Computed values

Li2NiSn2 [I4_1/amd] by r²SCAN → B0 63 GPa